PBE0 gives In3GaAs2Sb2 in Amm2 a volume of the conventional unit cell of 480.6 Å³ and a number of atoms in the cell of 16.

r2SCANh gives YTaN2 in P63/mmc a volume of the conventional unit cell of 95.92 Å³ and a number of atoms in the cell of 8.

PBE gives Pd₅Pb₃ in Pbam a volume of the conventional unit cell of 313.4 Å³ and a number of atoms in the cell of 16.

SOGGA predicts that BaRh₃Al₂ in P6/mmm has a unit-cell volume (6 atoms) of 106.3 Å³ and a volume per atom of 17.71 Å³.